crystal	space group	system	theory	remark	result
Pca21 ZrO2(210) on R-3c NaNO3(10-11)	-	-	r²SCAN+rVV10	-	work of separation 1.04 J/m²; shortest distance across 2.21 Å; interface dipole 0.566 eV
NaInSe₂	#166	at a temperature of 300 K	r2SCAN meta-GGA	-	frequency below which heat is carried in 100 nm grains (50%) 72 cm-1; frequency below which heat is carried in 100 nm grains (90%) 147 cm-1
fcc Pt(111)/trigonal TiS₂(0001) Schottky contact	-	-	r²SCAN+rVV10 with HSE06 band edges	this method failed a lab check: a barrier's change between two metals on one substrate	electron barrier 0.28 eV; hole barrier 0.34 eV
cubic CdSe(110) on half-Heusler ZrCoBi(110)	-	-	r²SCAN+rVV10 with HSE06 band edges	-	valence offset (film less substrate) -1.19 eV; conduction offset (film less substrate) -1.10 eV
MgSn5Br12	C2/m	-	r²SCAN+rVV10	-	nearest neighbours (Mg–Br) 2.70 Å; nearest neighbours (Sn–Br) 2.96 Å
MnP₃O₉ (manganese tris(metaphosphate))	#9	-	derived from the RPA on the spins' coupling (on r²SCAN+U's orbitals)	too small to rank the orders	lead of the best antiparallel order over parallel spins by the RPA 0.6 meV per magnetic atom
Sc₄Nb₅C₄N₅	#164	-	DFT (PBEsol)	-	density 6.41 g/cm³; energy above competing phases 22 meV/atom; states at Fermi level 0.27 per eV per atom
YAg2BiS4	P2/m	-	r²SCAN shifted to the HSE06 gap + SOC	-	refractive index at 589 nm (at 6° from a) 4.21; refractive index at 589 nm (nearly perpendicular to the ab plane) 4.81; refractive index at 589 nm (along b) 4.84
Sc₄C₃	#220	-	SevenNet-l3i5 (machine-learned potential)	-	volume 13 Å³ per atom
cubic TbHg(100) on top of cubic PbTiO₃(100)	-	-	r²SCAN+rVV10	-	shortest distance across 2.29 Å; interface dipole -0.233 eV
Hf₂NiPd	#12	-	r2SCAN meta-GGA	-	shear modulus 42.7 GPa; Young's modulus 118 GPa; Poisson ratio 0.38; density 12.6 g/cm³; hydrostatic bulk modulus 160 GPa; universal anisotropy index 3.7
C₆H₁₆N₄O₆	#14	-	r²SCAN+rVV10	-	mean Bader basin volume (C) 8.0 Å³; mean Bader basin volume (H) 5.0 Å³; mean Bader basin volume (O) 15.0 Å³; mean Bader basin volume (N) 7.7 Å³
CaHfV₂O₈	#119	-	r2SCAN meta-GGA	-	lowest optical phonon at the zone centre (negative if imaginary) 90.72 cm⁻¹; mean lattice thermal conductivity at 300 K 4.825 W/(m K); lattice thermal conductivity across the c axis at 300 K 4.597 W/(m K); lattice thermal conductivity along the c axis at 300 K 5.281 W/(m K); mean lattice thermal conductivity at 300 K with a single isotope of each element 4.833 W/(m K)
PdAg2Zn	P4/mmm	-	r2SCAN meta-GGA	-	absorption of a small sphere in water (400 to 700 nm) 22 μm²/μm³; absorption of a small sphere in water (700 to 1350 nm) 3.9 μm²/μm³
YRh₂Al	#225	-	r2SCAN meta-GGA	-	absorption of a small sphere in water (400 to 700 nm) 20 μm²/μm³; absorption of a small sphere in water (700 to 1350 nm) 4.6 μm²/μm³
BiCoF₆	#2	-	r²SCAN+U shifted to the HSE06 gap	-	refractive index at long wavelengths 1.72; electronic permittivity 2.95; refractive index at 589 nm 1.78; birefringence at long wavelengths 0.056; birefringence at 589 nm 0.078; Abbe number 13
CoNb₂(P₂O₇)₃	#14	-	r²SCAN+U	-	electrons per atom (filled shells, O 2p) 4.9; band centre from the valence band top (filled shells, O 2p) -4.53 eV
Sr₂Pd₆InSb	#12	-	r2SCAN meta-GGA	-	field gradient Vzz (Sr) 0.82 ×10²¹ V/m²; field gradient's asymmetry (Sr) 0.31; quadrupole coupling size (Sr) 6.08 MHz; highest NQR line (Sr) 1.01 MHz; field gradient Vzz (In) -24.8 ×10²¹ V/m²; field gradient's asymmetry (In) 0.15
Sc₂ZnSnO₆	#146	-	MACE-MPA-0 (machine-learned potential)	without LO-TO splitting	highest zone-center phonon 613 cm⁻¹
BaAu₂SnSe₄	#23	-	r²SCAN and r²SCAN+rVV10	signs depend on the cell's orientation	Pockels coefficient (r41) 5.02 pm/V; Pockels coefficient (r52) 3.91 pm/V; Pockels coefficient (r63) 1.79 pm/V
CoRh₄CuGa₂	#123	-	r²SCAN + SOC	-	spin magnetisation 0.39 T
ordered Hf₀.₅Ti₀.₅Zr₂Si₂	#83	-	PET-OMat-S (machine-learned potential)	-	volume 18 Å³ per atom
InSe3	P1	-	r²SCAN + SOC	-	r2SCAN gap with the coupling 0.87 eV
LiAcOBr₂	#129	-	r2SCAN meta-GGA	-	electrons per atom (filled shells, Ac 6d) 1.1; band centre from the valence band top (filled shells, Ac 6d) -2.04 eV; electrons per atom (filled shells, Ac 5f) 0.4; band centre from the valence band top (filled shells, Ac 5f) -1.44 eV; electrons per atom (filled shells, O 2p) 4.6; band centre from the valence band top (filled shells, O 2p) -1.33 eV
MnC4H4O4·4H2O	P-1	-	HSE06 hybrid DFT	-	electronic permittivity 2.44; refractive index 1.56; birefringence 0.152; reflectance below the gap 0.048; electronic polarisability 15.8 Å³ per formula unit
C₁₃H₁₇BrO₃	#4	-	r²SCAN+rVV10	-	field gradient Vzz (Br) 72.9 ×10²¹ V/m²; field gradient's asymmetry (Br) 0.12; quadrupole coupling size (Br) 544 MHz; highest NQR line (Br) 273 MHz
CuAu6Sn	P4/mmm	-	r2SCAN meta-GGA	-	states at Fermi level with spin-orbit coupling 0.36 per eV per atom
Y3BSe2	Fddd	-	r2SCAN meta-GGA	-	mean Bader charge (Y) 1.77 e; mean Bader charge (B) -2.39 e; mean Bader charge (Se) -1.47 e
Cu₅Au₆Al	#10	-	r2SCAN meta-GGA	-	volume 15 Å³ per atom
trigonal GeO₂(101̄1) on top of tetragonal HfO₂(100)	-	-	r²SCAN+rVV10	-	shortest distance across 1.75 Å; interface dipole 1.24 eV
Ba₂AgSn	#225	-	r2SCAN meta-GGA	-	interband ε2 (3 eV) 6.9; interband ε2 (5 eV) 4.6
CaY₄Pt₅	#123	-	r2SCAN meta-GGA	-	volume 21 Å³ per atom